{"compound": "HfCuLa2S6", "space_group": "Fm-3m", "method": "GGA-PBEsol", "conventional cell volume [Å³]": 839.8, "number of formula units Z": 4}
{"compound": "Nb4TiSr3O15", "space_group": "Pc", "method": "r²SCAN", "unit cell volume (Z = 2) [Å³]": 617.3}